compound & symmetry & method & remark & result & measured \\
\hline
BaTiS3 & P6_3mc, No. 186 & HSE & - & calculated smallest direct gap 0.74 eV & BaTiS3 (hexagonal, P63cm): band gap = 0.3 eV (approximate value) \\
Cs2NaSb & Cmcm, No. 63 & GGA-PBE & - & calculated smallest direct gap 0.59 eV & - \\
BaAgP7 & P2_1, No. 4 & HSE & - & calculated smallest direct gap 2.40 eV & - \\
LiBaPb2MgF9 & I4mm, No. 107 & HSE & - & calculated smallest direct gap 6.28 eV; ρ 6.55 g/cc & - \\
Tb3ScS6 & C2 & HSE & 4f levels left out & calculated smallest direct gap 2.58 eV & - \\
LiGdSiSe4 & Pnma & r²SCAN & - & calculated smallest direct gap 2.01 eV & - \\
BeB2C2 & Pmmn, No. 59 & r²SCAN & - & calculated smallest direct gap 0.98 eV & - \\
HgSO4 & Pmn21 & HSE & - & calculated smallest direct gap 3.71 eV; ρ 6.24 g/cc; ΔE vs. competing phases -45 meV per atom & density = 6.47 g/cm³ \\
KLiHgS2 & I-4m2, No. 119 & HSE & - & calculated smallest direct gap 1.98 eV; ρ 4.38 g/cc; ΔE vs. competing phases 20 meV per atom & - \\
PtSnS3 & Pnma, No. 62 & HSE06+D3 & - & calculated smallest direct gap 0.44 eV; ρ 7.02 g/cc; ΔE vs. competing phases 105 meV per atom & - \\
LiLuGeO4 & P2/c & r²SCAN & - & calculated smallest direct gap 4.54 eV & - \\
KLu2F7 & Cmmm, No. 65 & HSE & - & calculated smallest direct gap 9.10 eV & - \\